Calculations on Au3Cd5 (I4/mcm) with r2SCAN meta-GGA yield a dNN(Au–Au) of 2.71 Å, a dNN(Cd–Cd) of 2.71 Å and a nearest-neighbour bond length d(Au–Cd) of 2.83 Å. With r²SCAN with spin–orbit coupling, we obtain for electron transport in KMo3S3 (P63/m) (remark: The undoped crystal's own electrons and holes change the coefficient by 10 μV/K or more up to 10²⁰ per cm³ at 300 K, up to 10²⁰ at 600 K and up to 10²⁰ at 900 K, and the second set's often at heavier doping and lower temperature too. Those values hang on the overlap, and on giving electrons and holes the same relaxation time. r2SCAN can close a real gap. HSE06 gives these bands no gap) a S (300 K, doping 1e+18 cm⁻³) of -1 uV/K, a S (300 K, doping 1e+19 cm⁻³) of -5 uV/K and a S (300 K, doping 1e+21 cm⁻³) of -14 uV/K. Calculations on Fe3Ge2 (R-3m) with r2SCAN meta-GGA yield an electric field gradient (EFG) Vzz at iron nuclei of -5.53 ×10²¹ V/m² and a Fe quadrupolar asymmetry parameter ηQ of 0.01. With r2SCAN meta-GGA, we obtain for Ba3Sn11 (Immm) a mean Ba Bader volume of 29.8 Å3 and a mean Sn Bader volume of 32.8 Å3.